cubic Si₃C₅ (P4̄3m) by PET-MAD-S 1.6 (machine-learned potential) -> cell volume (Z = 1) 72.91 Å³
tetragonal RbLaPb₂O₆ (P4/mmm) by PBEsol -> cell volume (Z = 1) 153.1 Å³, volume per atom 15.31 Å³
trigonal CsKZn₂P₂ (P3̄m1) by PBEsol -> cell volume 153.3 Å³, number of formula units Z 1, volume per atom 25.56 Å³
cubic TaNbVW (F4̄3m) by r2SCAN -> cell volume (Z = 4) 261.4 Å³
tetragonal Fe₈As (I4/mmm) by r2SCAN -> cell volume 219.1 Å³, number of formula units Z 2
NaLaPb2O6 (P4/mmm) by PBEsol -> cell volume 149.4 Å³, number of atoms in the cell 10
trigonal CoAu₂In₂ (P3m1) by HSEsol (remark: doubtful) -> cell volume (Z = 1) 95.92 Å³, volume per atom 19.18 Å³
Ti3CN2 (Cmmm) by r2SCAN -> cell volume 233.3 Å³, number of formula units Z 4
Cu2ZnSiO4 (P-3m1) by PBEsol -> cell volume (Z = 1) 85.21 Å³
tetragonal InSc (P4/mmm) by r2SCAN -> cell volume 44.59 Å³, number of formula units Z 1
RbNaCu4Cl4I2 (Pm) by PBEsol -> cell volume 296.1 Å³, number of formula units Z 1
orthorhombic Nb₂TiVO₈ (Cmmm) by PBEsol -> cell volume (Z = 2) 261.6 Å³